At the DFT-r2SCAN level, Zr$_{3}$GeC$_{2}$ in P6$_{3}$/mmc shows an average imaginary part of the interband relative permittivity (800–2500 nm) of 22. At the r2SCAN+rVV10 level, In$_{2}$BiSe in I4$_{1}$/amd shows an average imaginary part of the interband relative permittivity (800–2500 nm) of 20. According to DFT-r2SCAN, Sc$_{4}$In in I4/mmm has an average imaginary part of the interband relative permittivity (800–2500 nm) of 33. At the DFT-r2SCAN level, TiCu6Zn in C2/m shows an average imaginary part of the interband relative permittivity (800–2500 nm) of 41. At the r2SCAN+rVV10 level, CaZrSb$_{2}$ in R3m shows an average imaginary part of the interband relative permittivity (800–2500 nm) of 17. At the DFT-r2SCAN level, Ti3WB4 in Pm shows an average imaginary part of the interband relative permittivity (800–2500 nm) of 27. At the DFT-r2SCAN level, YHfSi in P4/nmm shows an average imaginary part of the interband relative permittivity (800–2500 nm) of 25.